Calculated properties

Crystal & Theory & Calculated band gap Eg [eV] & expt. \\
\hline
sodium chloride & HSE06 hybrid DFT & 6.5 & band gap 9.0 eV (approximate, optical absorption) \\